DFT results

GeNiSc (Pnma) was studied in r2SCAN, where its K_0 equals 133 GPa.

Within r2SCAN, BaPt4Si4 (I4/m) is found to have a ρλ along the worst axis of 40.7 ×10⁻¹⁶ Ω m².

Within PBEsol, Hf3Mo4 (I4/mmm) is found to have an electronic density of states near the Fermi level (within about 0.2 eV) of 1.264 states/eV per atom.

NaBr(100) on a CaMg2N2(0001) substrate was studied in r²SCAN+rVV10 with HSE06 band edges, where its band offset VBM(NaBr) − VBM(CaMg2N2) equals -3.29 eV and its band offset CBM(NaBr) − CBM(CaMg2N2) equals -1.25 eV.

Within r2SCAN, a neutral vacancy on the titanium sublattice (V_Ti) in indium titanate (Pnma) (Ti-rich growth conditions) is found to have a net moment change of 0.0 μB.

CuIn3Se5 (C2221) was studied in r2SCAN, where its rigidity modulus equals 19 GPa and its modulus of elasticity equals 48 GPa.

NbIr3/AlN(000-1) was studied in r²SCAN with HSE06 band edges (remark: this method failed its lab check), where its electron Schottky barrier equals 2.11 eV and its hole Schottky barrier equals 3.50 eV.

A substitutional germanium impurity at the bismuth site (Ge_Bi) (14-fold site) in Bi4F2OSr8 (I4/mmm) (site fraction 1/8) was studied in r2SCAN, where its unit-cell parameter a equals 4.951 Å, its lattice constant c equals 36.53 Å, its mean distance between the dopant and its 14 nearest neighbours equals 3.628 Å and its relative change in mean atomic volume equals -0.763 %.

A substitutional yttrium impurity at the strontium site (Y_Sr) in AsLaSeSr (R3m) was studied in r²SCAN+rVV10 with HSE06 band edges, where its E(+1/0) - E_VBM equals 1.35 eV and its E_CBM - E(+1/0) equals 0.02 eV.

B4CrTi (P6/mmm) was studied in r2SCAN, where its average atomic basin volume of titanium from Bader analysis equals 8.2 Å^3, its average atomic basin volume of chromium from Bader analysis equals 8.3 Å^3 and its average atomic basin volume of boron from Bader analysis equals 8.1 Å^3.

Al2CS (I-42d) was studied in r2SCAN, where its mass density equals 2.67 g/cm^3, its E_hull (compound itself excluded from the hull) equals -23 meV per atom and its cohesion energy equals 5.16 eV per atom.

CrRu2Zn (P4/mmm) was studied in r2SCAN, where its cell volume per atom equals 13.1 Å3/atom.